First-principles data

* KZr4Cu2Si4P2Se2F (I4/mmm): r²SCAN+rVV10 total magnetic moment per formula unit 0.00 μB
* potassium copper telluride (KCuTe2) (Cccm): DFT (r2SCAN) total magnetic moment per formula unit 0.00 μB
* BaZnOS (P63mc): DFT (r2SCAN) total magnetic moment per formula unit 0.00 μB
* lithium palladium germanide (Li4Pd7Ge6) (Im-3m): DFT (r2SCAN) total magnetic moment per formula unit 0.00 μB
* Ba2MnZnSb2F2 (P-4m2): DFT (r2SCAN) total magnetic moment per formula unit 0.00 μB
* potassium bismuth tantalum oxide (K8Bi3Ta5O24) (R3m): hybrid DFT (HSE06) total magnetic moment per formula unit 0.00 μB
* intermetallic WNi2Rh3 (Cmmm): DFT (r2SCAN) total magnetic moment per formula unit 1.72 μB
* rhodium tantalum nitride (RhTa11N12) (C2): DFT (r2SCAN) (remark: the magnetic order is undecided) total magnetic moment per formula unit 0.00 μB
* gadolinium tantalum oxide (Gd3TaO7) (Cmcm): DFT (r2SCAN) (remark: the magnetic order is undecided) total magnetic moment per formula unit 7.00 μB
* intermetallic Ba2PdHg (Amm2): DFT (r2SCAN) total magnetic moment per formula unit 0.00 μB
* zirconium manganese aluminum arsenide (ZrMn6Al3As3) (P-6m2): WC (remark: another spin order may be lower) total magnetic moment per formula unit 11.38 μB
* intermetallic HfVZn2 (Imm2): DFT (r2SCAN) total magnetic moment per formula unit 0.01 μB